Simulation summary

With r²SCAN, we obtain for NiPdSe3 [P21/m] a CIELAB lightness of 76, a redness (a*) of 1, a yellowness (b*) of 5 and a C* of 5. With r²SCAN, we obtain for Zr2IrPt3Si4 [P-4m2] a CIELAB lightness of 77, a redness (a*) of 0.00, a yellowness (b*) of -1 and a C* of 1. Calculations on La2Au4ZnSn [P-3m1] with r²SCAN yield a CIELAB lightness of 77, a redness (a*) of 0.00, a yellowness (b*) of 7 and a C* of 7. Calculations on Ni3Ge2 [R-3m] with r²SCAN yield a CIELAB lightness of 82, a redness (a*) of 2, a yellowness (b*) of 11 and a C* of 12. With r²SCAN, we obtain for Lu7Ni2Te2 [Imm2] a CIELAB lightness of 71, a redness (a*) of 3, a yellowness (b*) of 1 and a C* of 3. Calculations on BaSrRh2Si2 [P4mm] with r2SCAN+rVV10 yield a CIELAB lightness of 70, a redness (a*) of 1, a yellowness (b*) of 11 and a C* of 11. With r2SCAN+rVV10, we obtain for CuGa2Te4 [P-42m] a CIELAB lightness of 59, a redness (a*) of -4, a yellowness (b*) of -7 and a C* of 8. With r²SCAN, we obtain for ZrTi4Ni [P4/mmm] a CIELAB lightness of 80, a redness (a*) of 3, a yellowness (b*) of 9 and a C* of 10.